Computed values

| Formula | Symmetry | Method | Remark | Intrinsic resistivity at 300 K [micro-ohm cm] |
|---|---|---|---|---|
| Mg1 P4 Rh6 | P6̄m2 | DFT (r2SCAN) | - | 100 |
| Ru1 V3 | Immm | DFT-PBEsol | - | 9 |
| B8 AlAs | - | DFT-PBEsol | - | 35 |
| N1 Nb1 V1 | P4/nmm | DFT-PBEsol | - | 18 |
| HfZrO | P21/c | DFT (r2SCAN) | - | 42 |
| Cu2 Li1 P2 | I4/mmm | DFT (r2SCAN) | - | 10 |
| Y2Ga2Te | R-3m | PBEsol + spin-orbit coupling | - | 30 |
| antifluorite Ir₂P | - | DFT (r2SCAN) | - | 4 |
| Ni1 Pt2 Ta1 | I4/mmm | DFT-PBEsol | - | 9 |
| Ca1 Li1 Pb1 | P6̄m2 | DFT (r2SCAN) | - | 53 |
| Ag1 Hf1 Zn1 | P6̄m2 | DFT-PBEsol | - | 27 |
| SrNiIn4 | Cmcm | DFT (r2SCAN) | - | 17 |
| C4 Mo1 Nb2 W1 | Cm | DFT (r2SCAN) | - | 58 |
| In2 Li1 Rh1 | Fm3̄m | DFT (r2SCAN) | - | 9 |
| Au2 Cu1 Pt1 | Cmmm | DFT-PBEsol | - | 3 |
| Al1 Cu7 | Fm3̄m | DFT (r2SCAN) | - | 4 |
| Zr3Ti3Ge2P | P-62m | DFT-PBEsol | doubtful | 43 |
| B1 P1 Ta2 | P6₃/mmc | DFT-PBEsol | - | 18 |
| B1 Rh3 U1 | Pm3̄m | DFT-PBEsol | - | 27 |
| Mg3 Zr1 | P6̄m2 | DFT-PBEsol | - | 19 |
| In1 Si3 W2 | P4mm | DFT (r2SCAN) | - | 39 |
| Co1 Hf1 Ru1 Zn1 | F4̄3m | DFT (r2SCAN) | - | 26 |
| Mo2 N1 | Pmmn | DFT (r2SCAN) | - | 26 |